DFT results

We ran r²SCAN on Ba3PbO4 (P4mm, tetragonal) (remark: doubtful: it includes the strain energy of another functional's geometry) and found that its formation energy referenced to the P4/nmm phases of PbO and BaO is 7.350 meV atom⁻¹.